We ran r2SCAN on NbO₈Sb₃ in No. 7 and found that its total spin moment is 0.00 μB per formula unit.